DFT results

GdCr3(BO3)4 in R32 / HSE06 with independent particles / HSE06 Abbe number 42.1 / ion-clamped IPA dielectric constant computed on HSE06 bands 3.50 / optical absorption coefficient at 193 nm (HSE06 bands) 15.43 per μm